{"formula": "Al2ZnAgBa", "sg": "Imm2, No. 44", "xc": "AM05", "cell volume V (Z = 2) [Å³]": 225.0}
{"formula": "NiCo2Ge2", "sg": "P3m1", "xc": "PET-OMat-S (machine-learned potential)", "cell volume V [Å³]": 64.95, "number of formula units Z": 1}